{"compound": "CaZrO₃", "space_group": "Cmcm", "method": "DFT (r2SCAN)", "root-mean-square displacement of Ca along one axis at 0 K [Å]": 0.049, "root-mean-square displacement of Zr along one axis at 0 K [Å]": 0.033, "root-mean-square displacement of O along one axis at 0 K [Å]": 0.055}
{"compound": "Tl6SI4", "space_group": "P4/mnc", "system": "neutral Tl vacancy (site 2 of 2), 44-atom cell", "method": "r²SCAN+rVV10", "remark": "doubtful: a missing or small moment may come from starting with too little spin, or none", "computed largest spacing between adjacent energy levels near the Fermi level [eV]": 1.760, "computed energy separation between the highest filled and lowest empty states [eV]": 0.000, "expt.": "undoped Tl6SI4 (P4/mnc): band gap = 2.1 eV"}
{"compound": "YFe₂GeSi", "space_group": "I4mm", "method": "DFT (r2SCAN)", "Ge 4p orbital occupancy per atom": 3.2, "centre of gravity of the occupied Ge 4p states with respect to the Fermi energy [eV]": -3.36, "Si 3p orbital occupancy per atom": 3.1, "centre of gravity of the occupied Si 3p states with respect to the Fermi energy [eV]": -3.48}
{"compound": "AgTaWO6", "space_group": "R3", "system": "electrons", "method": "r²SCAN with spin–orbit coupling", "highest power factor normalised by the relaxation time at 300 K [×10¹⁰ W/(m K² s)]": 30, "highest power factor normalised by the relaxation time at 600 K [×10¹⁰ W/(m K² s)]": 67, "highest power factor normalised by the relaxation time at 900 K [×10¹⁰ W/(m K² s)]": 98}
{"compound": "Ca7SnGe2N2", "space_group": "Cmmm", "method": "DFT (r2SCAN)", "Drude plasma frequency [eV]": 1.93, "RMS Fermi velocity [×10⁵ m/s]": 3.99, "product of electrical resistivity ρ and carrier mean free path λ [×10⁻¹⁶ Ω m²]": 58.2, "smallest principal plasma frequency [eV]": 0.52, "largest intraband plasma frequency [eV]": 2.72, "ρλ product along the best axis [×10⁻¹⁶ Ω m²]": 30.7}
{"compound": "Hf₂TiSiO₈", "space_group": "P2/m", "method": "DFT (r2SCAN)", "computed lowest direct bandgap [eV]": 2.608}
{"compound": "Sc2AuZn", "space_group": "Pmmn", "method": "DFT (r2SCAN)", "average Bader charge of Sc [e]": 1.55, "average Bader charge of Au [e]": -2.14, "average Bader charge of Zn [e]": -0.96}
{"compound": "Gd3Si2S8Br", "space_group": "C2/c", "method": "DFT (r2SCAN)", "formation energy relative to the convex hull [meV per atom]": 4, "cohesion energy [eV atom⁻¹]": 4.98, "mass density [g/cm³]": 4.55, "expt.": "density = 4.632 g/cm³ (single crystal, calculated from X-ray cell)"}
{"compound": "NiAlCrO4", "space_group": "P41", "system": "at 600 K", "method": "r²SCAN+U", "50% thermal conductivity accumulation frequency at 100 nm grain size [cm⁻¹]": 107, "90% thermal conductivity accumulation frequency at 100 nm grain size [cm⁻¹]": 317}
{"compound": "EuAg₂GeSe₄", "space_group": "I222", "method": "r²SCAN+rVV10", "Ag 4d orbital occupancy per atom": 9.8, "silver 4d band centre (filled states only, valence band top at zero) [eV]": -4.74, "Eu 5d orbital occupancy per atom": 1.3, "Eu 4f orbital occupancy per atom": 7.0, "europium 4f band centre (filled states only, valence band top at zero) [eV]": -0.22, "Ge 4s orbital occupancy per atom": 1.3}
{"compound": "stillwellite-type SrBPO₅", "system": "hole transport", "method": "r²SCAN with spin–orbit coupling", "Seebeck coefficient at 900 K and a carrier concentration of 1e+18 cm⁻³ [μV K⁻¹]": 739, "Seebeck coefficient at 900 K and a carrier concentration of 1e+19 cm⁻³ [μV K⁻¹]": 541, "Seebeck coefficient at 900 K and a carrier concentration of 1e+20 cm⁻³ [μV K⁻¹]": 342, "Seebeck coefficient at 900 K and a carrier concentration of 1e+21 cm⁻³ [μV K⁻¹]": 136}
{"compound": "SrLa2SnO6", "space_group": "R3", "method": "DFT (r2SCAN)", "shear modulus [GPa]": 45.9, "Young's modulus of elasticity [GPa]": 120, "Poisson's ratio σ": 0.31, "mass density [g/cm³]": 6.13, "hydrostatic bulk modulus [GPa]": 95.1, "elastic anisotropy index Aᵁ": 0.72}
{"compound": "TlMo2O2Cl7", "space_group": "P-1", "method": "r²SCAN+U+rVV10", "elastic modulus c24 [GPa]": -4.4, "elastic modulus c25 [GPa]": -2.8, "elastic modulus c26 [GPa]": -0.9, "elastic modulus c34 [GPa]": -1.3, "elastic modulus c35 [GPa]": 1.6, "elastic modulus c36 [GPa]": 2.5}
{"compound": "Ti2MnIr2ZnAl2", "space_group": "P-4m2", "method": "DFT (r2SCAN)", "Im ε_inter at ħω = 3 eV": 23, "Im ε_inter at ħω = 5 eV": 14}
{"compound": "SbPO₄", "space_group": "Pnma", "method": "r²SCAN+rVV10", "electron mass parallel to the c-axis [m0]": 1.2, "electron effective mass along the a axis [m0]": 2.1, "electron effective mass along b [m0]": 2.5}
{"compound": "Ta₂₁Os₈C₁₈", "space_group": "P1̄", "system": "treated as non-magnetic", "method": "DFT (r2SCAN)", "mass density [g/cm³]": 16.06, "cohesion energy [eV atom⁻¹]": 8.38, "DOS at E_F [per eV per atom]": 0.402}
{"compound": "Sc₂O₂S", "space_group": "P3̄m1", "system": "(0001) biaxial strain, ε = +1.5%", "method": "DFT (r2SCAN)", "E(ε) − E(0) [meV per atom]": 4.774, "average in-plane normal stress (+ tensile, − compressive) [GPa]": 3.857}
{"compound": "wurtz-stannite Li₂CdSiS₄", "system": "vacant Cd site (Vac_Cd)", "method": "hybrid DFT (HSE06)", "ε(0/2-) − E_v [eV]": 1.68, "E_c − ε(0/2-) [eV]": 2.19}
{"compound": "TiCo2PdSi4", "space_group": "Pm", "method": "SevenNet-0 (machine-learned potential)", "atomic volume [Å3/atom]": 13.4}
{"compound": "CdZnTe₂", "space_group": "P3m1", "method": "DFT (PBEsol)", "atomic volume [Å3/atom]": 31.0}
{"compound": "Sr7CaRh2O12", "space_group": "R32", "method": "DFT (r2SCAN)", "total magnetic moment per atom [Bohr magnetons per atom]": 0.09}
{"compound": "KHgCoCl₆", "space_group": "C2", "method": "hybrid DFT (HSE06)", "computed lowest direct bandgap [eV]": 2.38, "computed E_g (with SOC) [eV]": 2.31}
{"compound": "AlBN₂", "space_group": "I4̄2d", "system": "temperature: 300, grain: 20, mass of: B, mass: 27.0", "method": "Boltzmann equation in r²SCAN, with B's mass set to 27", "relative coherence contribution to the lattice thermal conductivity at 300 K (BTE, r2SCAN, one element's mass changed) [%]": 0.53, "relative weight of four-phonon processes in the scattering of heat-conducting phonons at 300 K after changing the mass of one atomic species (r2SCAN Boltzmann transport) [%]": 1.1, "κ-weighted median phonon MFP at 300 K with mass substitution on one element (Boltzmann transport, r2SCAN meta-GGA) [nm]": 107.0, "a-axis lattice thermal conductivity κ_lat at 300 K with mass substitution on one element (r2SCAN, phonon BTE) [W/(m K)]": 90.93, "r2SCAN lattice thermal conductivity κ_lat in the b direction at 300 K from the Boltzmann transport equation with one element's mass altered [W/(m K)]": 90.93, "r²SCAN Boltzmann transport lattice thermal conductivity κ_lat along c at 300 K with an artificial mass for one element [W/(m K)]": 73.69}
{"compound": "MgBrAt", "space_group": "C2/m", "system": "Al substituting for Mg, 1 in 12", "method": "r²SCAN+D3(BJ)", "unit cell dimension a [Å]": 14.69, "lattice parameter b [Å]": 4.105, "lattice parameter c [Å]": 6.960, "average nearest-neighbor distance at the 6-coordinate dopant site [Å]": 2.900, "relative change in volume per atom [%]": 0.319}